First-principles data

Pd<sub>3</sub>Bi in #139 was studied in r2SCAN, where its interband contribution to ε<sub>2</sub> at 0.5 eV equals 54, its interband contribution to ε<sub>2</sub> at 0.75 eV equals 62, its interband contribution to ε<sub>2</sub> at 1 eV equals 39, its interband contribution to ε<sub>2</sub> at 1.25 eV equals 31, its interband contribution to ε<sub>2</sub> at 1.5 eV equals 24 and its interband contribution to ε<sub>2</sub> at 2 eV equals 23. Within r²SCAN+rVV10, Bi<sub>4</sub>SeS<sub>2</sub> in #166 is found to have a N(E) within ~0.2 eV of E<sub>F</sub> of 0.140 states/eV per atom. Hf<sub>3</sub>Pd<sub>4</sub>Bi<sub>4</sub> in #121 was studied in r2SCAN, where its convex hull distance ΔE<sub>hull</sub> equals 0.0 meV/atom, its E<sub>coh</sub> per atom equals 4.57 eV per atom, its ρ<sub>calc</sub> equals 11.29 g/cm^3 and its DFT+SOC formation energy equals -0.465 eV per atom. Within r2SCAN, Nb<sub>2</sub>V<sub>2</sub>W in #63 is found to have a shear modulus of 59.6 GPa, a Young's modulus of 161 GPa, a Poisson's ratio of 0.35, a ρ<sub>calc</sub> of 9.95 g/cm^3, a B of 179 GPa and a universal anisotropy of 0.45.